First-principles data

Compound; Space group; Functional; Barrier height for layer gliding (at the higher-barrier gap where there are two) [meV/Å^2]
BiTeI; P-3m1; rev-vdW-DF2; 3.22